PBEsol run on AgCo2Cu2Al5 (C2/m) finished: conventional cell volume (20 atoms) = 274.4 Å³
r2SCAN run on Li2Ca2(CO3)3 (Amm2) finished: unit cell volume = 366.4 Å³, number of formula units Z = 2
PBE run on Be2(H2PO2)3(OH) (C2) finished: unit cell volume (Z = 2) = 663.1 Å³
MS1 run on HfRuCoP2 (I-4m2) finished: conventional cell volume (Z = 2) = 133.0 Å³
PBEsol run on Ta3PtB4 (Pmmm) finished: unit cell volume = 86.88 Å³, number of formula units Z = 1
r2SCAN run on CdSiAsP (I212121) finished: conventional cell volume = 360.8 Å³, number of formula units Z = 4
HISS run on cubic CaSnO3 finished: volume of the unit cell = 63.55 Å³, number of atoms in the cell = 5, volume per atom = 12.71 Å³
PBEsol run on CdGePAs (I2_12_12_1) finished: unit cell volume (16 atoms) = 376.8 Å³
r2SCAN run on Mn5Ga3Al2 (P4/mmm) finished: unit cell volume = 140.2 Å³, number of formula units Z = 1
PET-OMAD-S (machine-learned potential) run on HfWGaC (P-3m1) finished: cell volume = 115.5 Å³, number of formula units Z = 2
PBEsol run on Na2Rb2TeSe (Imma) finished: volume of the unit cell = 874.5 Å³, number of formula units Z = 4
r2SCAN+rVV10 run on RbHg2PaBr6 (P21/c) finished: volume of the unit cell (20 atoms) = 754.8 Å³, volume per atom = 37.74 Å³
PET-OMat-S (machine-learned potential) run on V6PtGa (Pm-3) finished: volume of the unit cell = 110.4 Å³, number of formula units Z = 1
PBEsol run on Sr2YSbO6 (R-3) finished: volume of the conventional unit cell (hexagonal axes) = 419.0 Å³, number of atoms in the cell = 30
PBEsol run on AgGaO2 (I-42d) finished: conventional cell volume (16 atoms) = 214.2 Å³, volume per atom = 13.39 Å³
r2SCAN run on ZnPt(CN)4 (Cccm) finished: volume of the conventional unit cell = 725.2 Å³, number of atoms in the cell = 40
PBEsol run on B11 TiAu (P4/nmm) finished: volume of the conventional unit cell (4 atoms) = 65.58 Å³
r2SCAN run on ScPdGe (Pnma) finished: conventional cell volume (12 atoms) = 206.8 Å³
MACE-MPA-0+D3(BJ) (machine-learned potential) run on Mg7SiN6 (Ibam) finished: cell volume V (Z = 4) = 622.5 Å³
BEEF-vdW run on HoPdGa4 (Cmcm) finished: conventional cell volume (Z = 4) = 451.7 Å³
mBEEF run on Sr3Pb3N2Bi2 (P-3m1) finished: unit cell volume (Z = 2) = 565.2 Å³
MACE-MPA-0 (machine-learned potential) run on BaSr2ZnTe4 (P2/m) finished: volume of the unit cell = 296.1 Å³, number of atoms in the cell = 8
PBE run on ThUAl6 (Fm-3m) finished: volume of the unit cell (32 atoms) = 660.2 Å³
HSE06 run on TiO2 (Fd-3m) finished: volume of the unit cell = 574.1 Å³, number of atoms in the cell = 24
HSE06 run on Ba2SrY3Ag3Sn3 (Imm2) finished: volume of the unit cell = 712.8 Å³, number of atoms in the cell = 24, volume per atom = 29.70 Å³
MACE-MPA-0 (machine-learned potential) run on SeO2 (P2_12_12_1) (remark: doubtful: it relaxed to a cell whose proportions differ from the given one's by over 8%) finished: cell volume V = 214.1 Å³, number of formula units Z = 4, volume per atom = 17.84 Å³
r2SCAN run on FeB (I41/amd) finished: cell volume (16 atoms) = 130.6 Å³
PET-OMAD-S (machine-learned potential) run on marcasite-type RuP2 (Pnnm) finished: unit-cell volume (6 atoms) = 85.71 Å³
SevenNet-0 (machine-learned potential) run on Zr2V2WMo (C2/m) finished: unit cell volume = 211.8 Å³, number of atoms in the cell = 12
PBEsol run on Sr3LiPd3 (Cmcm) finished: volume of the conventional unit cell = 684.4 Å³, number of atoms in the cell = 28
rev-vdW-DF2 run on TeAsBr (C2/m) finished: volume of the conventional unit cell (12 atoms) = 342.6 Å³
SevenNet-l3i5 (machine-learned potential) run on Tl2MnSiSe4 (I-42m) finished: volume of the conventional unit cell = 445.9 Å³, number of atoms in the cell = 16